First-principles data

DFT (r2SCAN) predicts that ZrTaCSn in P3m1, No. 156 has a formation energy of -0.65 eV per atom.
r2SCAN+rVV10 predicts that AgMgBr₃ in P3̄1m, No. 162 has a formation energy of -1.16 eV per atom.
DFT (r2SCAN) gives Ag₇Au₃Zn in P3m1, No. 156 a formation energy of 0.00 eV per atom.
r2SCANh gives Nb₃V₃O₈ in P2₁/m, No. 11 a formation energy of -2.60 eV per atom.
DFT (r2SCAN) predicts that Th₂Mn₂Ge₂C in C2/m, No. 12 has a formation energy of -0.60 eV per atom.
MACE-MPA-0 (machine-learned potential) predicts that Hg5S3Te2 in I-4m2 has a formation energy of -0.14 eV per atom.
r2SCAN+rVV10 predicts that CuIn₅S₈ in C2, No. 5 has a formation energy of -0.69 eV per atom.
optB88-vdW gives ZrNiCuAl in P6̄m2, No. 187 a formation energy of -0.51 eV per atom.
r2SCAN+rVV10 gives CaAg₂BiSb in P4/nmm, No. 129 a formation energy of -0.36 eV per atom.
PBEsol+D3 gives Ba5Sb2O2 in C2/m a formation energy of -1.89 eV per atom.
DFT (r2SCAN) predicts that Co₃NiAlGe₃ in R3, No. 146 has a formation energy of -0.19 eV per atom.
DFT (r2SCAN) gives La₂Pt₂In in Cmmm, No. 65 a formation energy of -1.14 eV per atom.
vdW-DF-cx gives Ca₃YLu₂Rh₆ in Cmmm, No. 65 (remark: doubtful: it includes the strain energy of another functional's geometry) a formation energy of -0.66 eV per atom.
DFT (r2SCAN) predicts that TaWRu₄In₂ in P3̄m1, No. 164 (3:3 superlattice) has a formation energy of -0.16 eV per atom.
r2SCAN+rVV10 predicts that C8H16N2O8S2 in P-1 has a formation energy of -0.61 eV per atom.
r2SCAN+D3(BJ) predicts that C3H5ClN2O in P21/c has a formation energy of -0.26 eV per atom.
HSEsol gives scheelite-type NaIO4 in I41/a a formation energy of -0.61 eV per atom. Experiment gives it a formation enthalpy of -429.28 kJ/mol (298 K).
PET-OMat-S (machine-learned potential) predicts that η-Hf₃N₂ has a formation energy of -1.51 eV per atom.
DFT (r2SCAN) gives Mo₂Ir₂PtB₅ in Amm2, No. 38 a formation energy of -0.18 eV per atom.
hybrid DFT (HSE06) gives defect chalcopyrite HgGa₂Te₄ a formation energy of -0.41 eV per atom.
r2SCAN+rVV10 gives GeAs₂S₅ in Pba2, No. 32 a formation energy of -0.20 eV per atom.
DFT (r2SCAN) predicts that Y₇Ge in P2₁/c, No. 14 (spin polarization neglected) has a formation energy of -0.22 eV per atom.
BLYP gives Ca₂N₂I in C2/c, No. 15 (remark: doubtful: it includes the strain energy of another functional's geometry) a formation energy of -1.23 eV per atom.
MACE-MPA-0 (machine-learned potential) gives Zr₃NiCu₂Al₃ in P6̄2m, No. 189 a formation energy of -0.53 eV per atom.
TM predicts that Ti2PdB2 in Cmmm (remark: doubtful: it includes the strain energy of another functional's geometry) has a formation energy of -0.87 eV per atom.
DFT (r2SCAN) predicts that Ba₃Sn₃Si₂O₁₃ in P6̄2m, No. 189 has a formation energy of -2.61 eV per atom.
r2SCAN+D3(BJ) predicts that Hf₂ZrS₅Te in P1, No. 1 has a formation energy of -1.73 eV per atom.
DFT (r2SCAN) predicts that Ca₂InN in Cmcm, No. 63 has a formation energy of -0.84 eV per atom.
DFT (PBEsol) gives BaCaCuAg in Amm2, No. 38 a formation energy of -0.11 eV per atom.
LAK gives KBiSe₂ in R3̄m, No. 166 a formation energy of -0.86 eV per atom.
DFT (r2SCAN) predicts that CaPt₄Au in F4̄3m, No. 216 has a formation energy of -0.53 eV per atom.
DFT (r2SCAN) predicts that NaPdPu2S4 in Cmcm has a formation energy of -1.64 eV per atom.